DFT results

[r²SCAN+rVV10] Cd4AsTe2I (I-42m): first-neighbor distance r(Cd–As) = 2.56 Å, first-neighbor distance r(Cd–Te) = 2.82 Å, first-neighbor distance r(Cd–I) = 3.06 Å